Computed values

compound	symmetry	theory	remark	net magnetic moment [μB per formula unit]
rhombohedral Fe₄LaSi₂	R-3m, #166	r2SCAN	the magnetic order is undecided	9.3
monoclinic AlBBaO₄	Cm, #8	r2SCAN	-	0.00